DFT results

Crystal, Symmetry, Case, Theory, Result
Mg2RhZn, "Pm, monoclinic", -, r2SCAN meta-GGA, R at λ = 450 nm 46 %; R at λ = 550 nm 52 %; R at λ = 633 nm 54 %; R at λ = 650 nm 54 %
Mg8RuGa2, C2/m, -, r2SCAN meta-GGA, R at λ = 450 nm 67 %; R at λ = 550 nm 63 %; R at λ = 633 nm 62 %; R at λ = 650 nm 62 %
Ba2Pd6SnSi, "C2/m, monoclinic", -, r2SCAN meta-GGA, worst-axis ρ_0λ 25.8 ×10⁻¹⁶ Ω m²
Ti4CoRh, "P4/mmm, tetragonal", -, r2SCAN meta-GGA, unscreened free-carrier plasma energy ħω_p 3.60 eV; lowest bare plasma energy over all polarisations 2.05 eV; position of the lowest plasmon resonance 11.63 eV; fraction of incident sunlight absorbed by an opaque specimen 41 %; luminous transmittance of a 10 nm thick film 16 %; width of the hyperbolic frequency range 0.00 eV
W3Mo, "P4/nmm, tetragonal", -, DFT (PBEsol), 300 K lattice-scattering resistivity in the basal plane 5.553 μΩ·cm; c-axis electron-phonon resistivity at room temperature 6.185 μΩ·cm; electron-phonon coupling parameter 0.300; electronic mean free path ℓ at room temperature 15.71 nm
ZrPdSb(001) surface, "Pnma, orthorhombic", 11.9 Å film, DFT (PBEsol), E_vac − E_F 3.81 eV
Ni4Ga3Al, "R3, rhombohedral", -, r2SCAN meta-GGA, magnitude of the Al quadrupole coupling constant 7.57 MHz; highest nuclear quadrupole resonance frequency of aluminum 2.27 MHz
TaNb12In3, "Pmmm, orthorhombic", -, r2SCAN meta-GGA, DOS at the Fermi level 1.08 per eV per atom
K2HF, "R-3m, rhombohedral", -, r2SCAN meta-GGA, a-axis lattice constant 3.862 angstrom; lattice parameter c 18.93 angstrom
TiVCrFe, "P4mm, tetragonal", -, r2SCAN meta-GGA, average volume per atom 13.2 Å³ per atom
ScZr5N6, C2/m, -, r2SCAN meta-GGA, luminous transmittance of a 10 nm thick film 74 %; width of the hyperbolic frequency range 0.00 eV; mean imaginary part of the interband dielectric function from 800 to 2500 nm 22
KTlPuBr6, "P-31c, trigonal", -, r2SCAN+U, magnetic polarization J 0.13 T
ThIrAl, "P-62m, hexagonal", -, r2SCAN meta-GGA, E_f -1.02 eV/atom
TiV2Ga3, "Cmmm, orthorhombic", -, r2SCAN meta-GGA, elastic constant C44 120 GPa; elastic constant C55 112 GPa; elastic constant C66 92.4 GPa
Li6S2Se, I4/mmm, +0.75% biaxial strain in the (001) plane, r2SCAN meta-GGA, lowest optical phonon frequency at Γ (imaginary shown as negative) 121.0 cm-1; average high-frequency dielectric constant 3.751; orientationally averaged refractive index in the long-wavelength limit 1.937; optical anisotropy Δn (n_e − n_o) -0.003
C9H10N4S2, P-1, "C vacancy, site 2i at 0.09 0.72 0.44", r2SCAN+rVV10 with HSE06 band edges, "ZPL (h⁺ capture at q = -1) 2.77 eV; structural relaxation energy after a defect of charge -1 captures a hole 0.68 eV; ⟨ħω⟩ (h⁺ capture, initial q = -1) 148 meV; classical barrier ΔE_b for non-radiative hole capture in the -1 charge state 1.63 eV; vertical emission energy for radiative hole capture by the -1 state 2.10 eV; free-to-bound emission linewidth at room temperature (hole capture in charge state -1) 0.75 eV"